Task: estimate the r²SCAN+SOC result for TiSb₂ [I4/mcm] (remark: The undoped crystal's own electrons and holes change the coefficient by 10 μV/K or more up to 10²¹ per cm³ at 300 K, up to 10²¹ at 600 K and up to 10²¹ at 900 K, and the second set's often at heavier doping and lower temperature too. Those values, of which some even have their sign reversed, hang on the overlap, and on giving electrons and holes the same relaxation time. HSE06 gives these bands no gap).
Answer: thermoelectric power of the undoped crystal at 300 K with density-of-states scattering 9 uV/K, thermoelectric power of the undoped crystal at 600 K with density-of-states scattering 18 uV/K and thermoelectric power of the undoped crystal at 900 K with density-of-states scattering 21 uV/K

Task: estimate the HSE06+SOC result for AgGaTeSe [Cc].
Answer: thermoelectric power of the undoped crystal at 600 K with density-of-states scattering -995 uV/K and thermoelectric power of the undoped crystal at 900 K with density-of-states scattering -675 uV/K

Task: estimate the HSE06+SOC result for MgHgTe2 [P-4m2].
Answer: thermoelectric power of the undoped crystal at 600 K with density-of-states scattering -953 uV/K and thermoelectric power of the undoped crystal at 900 K with density-of-states scattering -634 uV/K

Q: What does HSE06+SOC give for Au₂HfTe₃ [C2/m]?
A: The thermoelectric power of the undoped crystal at 600 K with density-of-states scattering is 211 uV/K and the thermoelectric power of the undoped crystal at 900 K with density-of-states scattering is 91 uV/K.

Q: What does r²SCAN+SOC give for Cu₂HgSiTeS₃ [Cm] (remark: The undoped crystal's own electrons and holes change the coefficient by 10 μV/K or more up to 10¹⁸ per cm³ at 600 K and up to 10¹⁹ at 900 K, and the second set's often at heavier doping and lower temperature too. Those values, of which some even have their sign reversed, hang on the gap, and on giving electrons and holes the same relaxation time. r2SCAN usually makes a gap too narrow. HSE06 gives these bands a gap of 1.21 eV)?
A: The thermoelectric power of the undoped crystal at 300 K with density-of-states scattering is -841 uV/K, the thermoelectric power of the undoped crystal at 600 K with density-of-states scattering is -422 uV/K and the thermoelectric power of the undoped crystal at 900 K with density-of-states scattering is -288 uV/K.

Task: estimate the r²SCAN+SOC result for Li₇Ge₂ [Cmmm] (remark: The undoped crystal's own electrons and holes change the coefficient by 10 μV/K or more up to 10²¹ per cm³ at 300 K, up to 10²¹ at 600 K and up to 10²¹ at 900 K, and the second set's often at heavier doping and lower temperature too. Those values, of which some even have their sign reversed, hang on the overlap, and on giving electrons and holes the same relaxation time. r2SCAN can close a real gap. HSE06 gives these bands no gap).
Answer: thermoelectric power of the undoped crystal at 300 K with density-of-states scattering 3 uV/K, thermoelectric power of the undoped crystal at 600 K with density-of-states scattering 2 uV/K and thermoelectric power of the undoped crystal at 900 K with density-of-states scattering -1 uV/K

Task: estimate the HSE06+SOC result for CaMgSi [Pnma].
Answer: thermoelectric power of the undoped crystal at 300 K with density-of-states scattering 413 uV/K, thermoelectric power of the undoped crystal at 600 K with density-of-states scattering 202 uV/K and thermoelectric power of the undoped crystal at 900 K with density-of-states scattering 125 uV/K

Task: estimate the r²SCAN+SOC result for Li₂ZnSn [Fm-3m] (remark: The undoped crystal's own electrons and holes change the coefficient by 10 μV/K or more up to 10²¹ per cm³ at 300 K, up to 10²¹ at 600 K and up to 10²¹ at 900 K, and the second set's often at heavier doping and lower temperature too. Those values hang on the overlap, and on giving electrons and holes the same relaxation time. r2SCAN can close a real gap. HSE06 gives these bands no gap).
Answer: thermoelectric power of the undoped crystal at 300 K with density-of-states scattering -2 uV/K, thermoelectric power of the undoped crystal at 600 K with density-of-states scattering 1 uV/K and thermoelectric power of the undoped crystal at 900 K with density-of-states scattering 4 uV/K

Task: estimate the r²SCAN+SOC result for Rb₂AgVS₄ [Fddd].
Answer: thermoelectric power of the undoped crystal at 900 K with density-of-states scattering 832 uV/K

Q: What does r²SCAN+SOC give for HgZnTe₂ [Pmn2₁] (remark: The undoped crystal's own electrons and holes change the coefficient by 10 μV/K or more up to 10¹⁸ per cm³ at 600 K and up to 10¹⁹ at 900 K, and the second set's often at heavier doping and lower temperature too. Those values, of which some even have their sign reversed, hang on the gap, and on giving electrons and holes the same relaxation time. r2SCAN usually makes a gap too narrow. HSE06 gives these bands a gap of 0.72 eV)?
A: The thermoelectric power of the undoped crystal at 300 K with density-of-states scattering is -553 uV/K, the thermoelectric power of the undoped crystal at 600 K with density-of-states scattering is -276 uV/K and the thermoelectric power of the undoped crystal at 900 K with density-of-states scattering is -184 uV/K.

Q: What does r²SCAN+SOC give for SrLuCuS₃ [Cmcm]?
A: The thermoelectric power of the undoped crystal at 900 K with density-of-states scattering is -801 uV/K.

Q: What does r²SCAN+SOC give for Zn₄TeSe₂S [I-42m]?
A: The thermoelectric power of the undoped crystal at 900 K with density-of-states scattering is -988 uV/K.

Q: What does r²SCAN+SOC give for ScNiP [Pnma] (remark: The undoped crystal's own electrons and holes change the coefficient by 10 μV/K or more up to 10²⁰ per cm³ at 300 K, up to 10²⁰ at 600 K and up to 10²¹ at 900 K, and the second set's often at heavier doping and lower temperature too. Those values, of which some even have their sign reversed, hang on the overlap, and on giving electrons and holes the same relaxation time. r2SCAN can close a real gap. HSE06 gives these bands no gap)?
A: The thermoelectric power of the undoped crystal at 300 K with density-of-states scattering is 27 uV/K, the thermoelectric power of the undoped crystal at 600 K with density-of-states scattering is 18 uV/K and the thermoelectric power of the undoped crystal at 900 K with density-of-states scattering is 8 uV/K.

Q: What does r²SCAN+SOC give for CuIrSiS₄ [Imma] (remark: The undoped crystal's own electrons and holes change the coefficient by 10 μV/K or more up to 10¹⁸ per cm³ at 900 K, and the second set's often at heavier doping and lower temperature too. Those values hang on the gap, and on giving electrons and holes the same relaxation time. r2SCAN usually makes a gap too narrow. HSE06 gives these bands a gap of 2.05 eV)?
A: The thermoelectric power of the undoped crystal at 900 K with density-of-states scattering is -755 uV/K.

Task: estimate the HSE06+SOC result for MgIn₂SnAs₄ [I-42m].
Answer: thermoelectric power of the undoped crystal at 600 K with density-of-states scattering -698 uV/K and thermoelectric power of the undoped crystal at 900 K with density-of-states scattering -454 uV/K

Task: estimate the HSE06+SOC result for AlTaS4 [P2/m].
Answer: thermoelectric power of the undoped crystal at 300 K with density-of-states scattering -400 uV/K, thermoelectric power of the undoped crystal at 600 K with density-of-states scattering -275 uV/K and thermoelectric power of the undoped crystal at 900 K with density-of-states scattering -248 uV/K

Q: What does r²SCAN+SOC give for Ag2HgSnSeS3 [Cm] (remark: The undoped crystal's own electrons and holes change the coefficient by 10 μV/K or more up to 10¹⁸ per cm³ at 300 K, up to 10¹⁹ at 600 K and up to 10²⁰ at 900 K, and the second set's often at heavier doping and lower temperature too. Those values, of which some even have their sign reversed, hang on the gap, and on giving electrons and holes the same relaxation time. r2SCAN usually makes a gap too narrow. HSE06 gives these bands a gap of 0.83 eV)?
A: The thermoelectric power of the undoped crystal at 300 K with density-of-states scattering is -331 uV/K, the thermoelectric power of the undoped crystal at 600 K with density-of-states scattering is -153 uV/K and the thermoelectric power of the undoped crystal at 900 K with density-of-states scattering is -101 uV/K.

Q: What does r²SCAN+SOC give for LuBi₂O₄Cl [P4/mmm]?
A: The thermoelectric power of the undoped crystal at 900 K with density-of-states scattering is -907 uV/K.

Task: estimate the HSE06+SOC result for hexagonal GeSb2Te4 [R-3m].
Answer: thermoelectric power of the undoped crystal at 300 K with density-of-states scattering 134 uV/K and thermoelectric power of the undoped crystal at 600 K with density-of-states scattering 69 uV/K

Q: What does r²SCAN+SOC give for Ca3InAs2N [Immm] (remark: The undoped crystal's own electrons and holes change the coefficient by 10 μV/K or more up to 10¹⁹ per cm³ at 300 K, up to 10²⁰ at 600 K and up to 10²⁰ at 900 K, and the second set's often at heavier doping and lower temperature too. Those values, of which some even have their sign reversed, hang on the gap, and on giving electrons and holes the same relaxation time. r2SCAN usually makes a gap too narrow. HSE06 gives these bands a gap of 0.02 eV)?
A: The thermoelectric power of the undoped crystal at 300 K with density-of-states scattering is -115 uV/K, the thermoelectric power of the undoped crystal at 600 K with density-of-states scattering is -74 uV/K and the thermoelectric power of the undoped crystal at 900 K with density-of-states scattering is -64 uV/K.

Q: What does HSE06+SOC give for RuAsP [Pmn2₁]?
A: The thermoelectric power of the undoped crystal at 600 K with density-of-states scattering is -307 uV/K and the thermoelectric power of the undoped crystal at 900 K with density-of-states scattering is -281 uV/K.

Q: What does r²SCAN+SOC give for BaAg₂GeSe₄ [I222] (remark: The undoped crystal's own electrons and holes change the coefficient by 10 μV/K or more up to 10¹⁸ per cm³ at 600 K and up to 10¹⁹ at 900 K, and the second set's often at heavier doping and lower temperature too. Those values hang on the gap, and on giving electrons and holes the same relaxation time. r2SCAN usually makes a gap too narrow. HSE06 gives these bands a gap of 0.93 eV)?
A: The thermoelectric power of the undoped crystal at 300 K with density-of-states scattering is 150 uV/K, the thermoelectric power of the undoped crystal at 600 K with density-of-states scattering is 100 uV/K and the thermoelectric power of the undoped crystal at 900 K with density-of-states scattering is 88 uV/K.

Task: estimate the r²SCAN+SOC result for Ga₂SbP [I-42d] (remark: The undoped crystal's own electrons and holes change the coefficient by 10 μV/K or more up to 10¹⁸ per cm³ at 900 K, and the second set's often at heavier doping and lower temperature too. Those values hang on the gap, and on giving electrons and holes the same relaxation time. r2SCAN usually makes a gap too narrow. HSE06 gives these bands a gap of 1.53 eV).
Answer: thermoelectric power of the undoped crystal at 600 K with density-of-states scattering -26 uV/K and thermoelectric power of the undoped crystal at 900 K with density-of-states scattering -59 uV/K

Task: estimate the HSE06+SOC result for BiSb3S6 [P21/m].
Answer: thermoelectric power of the undoped crystal at 600 K with density-of-states scattering -973 uV/K and thermoelectric power of the undoped crystal at 900 K with density-of-states scattering -618 uV/K

Task: estimate the HSE06+SOC result for GeSe2 [Ibam].
Answer: thermoelectric power of the undoped crystal at 900 K with density-of-states scattering -853 uV/K

Task: estimate the r²SCAN+SOC result for AgIrS2 [P21/m] (remark: The undoped crystal's own electrons and holes change the coefficient by 10 μV/K or more up to 10¹⁸ per cm³ at 900 K, and the second set's often at heavier doping and lower temperature too. Those values hang on the gap, and on giving electrons and holes the same relaxation time. r2SCAN usually makes a gap too narrow. HSE06 gives these bands a gap of 1.82 eV).
Answer: thermoelectric power of the undoped crystal at 600 K with density-of-states scattering -757 uV/K and thermoelectric power of the undoped crystal at 900 K with density-of-states scattering -522 uV/K

Q: What does HSE06+SOC give for NaNbS2 [P63/mmc]?
A: The thermoelectric power of the undoped crystal at 600 K with density-of-states scattering is 702 uV/K and the thermoelectric power of the undoped crystal at 900 K with density-of-states scattering is 448 uV/K.

Q: What does r²SCAN+SOC give for Cu₂CdGeTeSe₃ [Cm] (remark: The undoped crystal's own electrons and holes change the coefficient by 10 μV/K or more up to 10¹⁸ per cm³ at 300 K, up to 10¹⁹ at 600 K and up to 10²⁰ at 900 K, and the second set's often at heavier doping and lower temperature too. Those values, of which some even have their sign reversed, hang on the gap, and on giving electrons and holes the same relaxation time. r2SCAN usually makes a gap too narrow. HSE06 gives these bands a gap of 0.72 eV)?
A: The thermoelectric power of the undoped crystal at 300 K with density-of-states scattering is -164 uV/K, the thermoelectric power of the undoped crystal at 600 K with density-of-states scattering is -82 uV/K and the thermoelectric power of the undoped crystal at 900 K with density-of-states scattering is -55 uV/K.

Q: What does r²SCAN+SOC give for anti-Ruddlesden–Popper Ca₄Bi₂O (remark: The undoped crystal's own electrons and holes change the coefficient by 10 μV/K or more up to 10¹⁸ per cm³ at 900 K, and the second set's often at heavier doping and lower temperature too. Those values hang on the gap, and on giving electrons and holes the same relaxation time. r2SCAN usually makes a gap too narrow. HSE06 gives these bands a gap of 0.87 eV)?
A: The thermoelectric power of the undoped crystal at 300 K with density-of-states scattering is -186 uV/K, the thermoelectric power of the undoped crystal at 600 K with density-of-states scattering is -120 uV/K and the thermoelectric power of the undoped crystal at 900 K with density-of-states scattering is -69 uV/K.

Q: What does r²SCAN+SOC give for Mg6Bi2PN [Fm-3m] (remark: The undoped crystal's own electrons and holes change the coefficient by 10 μV/K or more up to 10¹⁸ per cm³ at 600 K and up to 10¹⁹ at 900 K, and the second set's often at heavier doping and lower temperature too. Those values hang on the gap, and on giving electrons and holes the same relaxation time. r2SCAN usually makes a gap too narrow. HSE06 gives these bands a gap of 0.61 eV)?
A: The thermoelectric power of the undoped crystal at 300 K with density-of-states scattering is -810 uV/K, the thermoelectric power of the undoped crystal at 600 K with density-of-states scattering is -300 uV/K and the thermoelectric power of the undoped crystal at 900 K with density-of-states scattering is -172 uV/K.

Task: estimate the r²SCAN+SOC result for YWC₂ [Pnma] (remark: The undoped crystal's own electrons and holes change the coefficient by 10 μV/K or more up to 10²¹ per cm³ at 300 K, up to 10²¹ at 600 K and up to 10²¹ at 900 K, and the second set's often at heavier doping and lower temperature too. Those values, of which some even have their sign reversed, hang on the overlap, and on giving electrons and holes the same relaxation time. r2SCAN can close a real gap. HSE06 gives these bands no gap).
Answer: thermoelectric power of the undoped crystal at 300 K with density-of-states scattering 9 uV/K

Task: estimate the HSE06+SOC result for Sr₃GeN₃ [R-3].
Answer: thermoelectric power of the undoped crystal at 600 K with density-of-states scattering -508 uV/K and thermoelectric power of the undoped crystal at 900 K with density-of-states scattering -371 uV/K